Simulation summary

- HfGa2 (I4_1/amd): r2SCAN elastic shear modulus 72 GPa, Young's modulus 179 GPa
- Mg2AlSbO6 (R3): r2SCAN elastic shear modulus 100.4 GPa, Young's modulus 252 GPa
- Fe2RhPd (I4/mmm): r2SCAN elastic shear modulus 67 GPa, Young's modulus 181 GPa
- Mg2Co5SiB2 (P4/mbm): r2SCAN elastic shear modulus 131.8 GPa, Young's modulus 327 GPa
- CaZn2Si2 (I4/mmm): r2SCAN elastic shear modulus 40 GPa, Young's modulus 103 GPa
- glaserite-type Rb3LuV2O8: r2SCAN+rVV10 elastic shear modulus 30 GPa, Young's modulus 75 GPa
- TaH2 (Fm-3m): r2SCAN elastic shear modulus 77 GPa, Young's modulus 206 GPa
- gadolinium titanium tantalate (P312): r2SCAN elastic shear modulus 73.6 GPa, Young's modulus 192 GPa
- HgHfSe2 (R-3m): r2SCAN+rVV10 elastic shear modulus 18 GPa, Young's modulus 43 GPa
- CoAl3O6 (P2): r2SCAN elastic shear modulus 166 GPa, Young's modulus 411 GPa
- Zr2Ir2Sn (P4/mbm): r2SCAN elastic shear modulus 64 GPa, Young's modulus 172 GPa
- Y2NiAuAl6 (P4mm): r2SCAN elastic shear modulus 48.4 GPa, Young's modulus 125 GPa